First-principles data

| compound | space group | functional | remark | result |
|---|---|---|---|---|
| B2 RuGa | Pm-3m | DFT-r2SCAN | - | cell volume V (2 atoms) 27.03 Å³ |
| molybdenum sulfide selenide | C2/m, monoclinic | GFN1-xTB (tight binding) | doubtful: it relaxed to a cell whose proportions differ from the given one's by over 8% | conventional cell volume (24 atoms) 457.1 Å³; volume per atom 19.05 Å³ |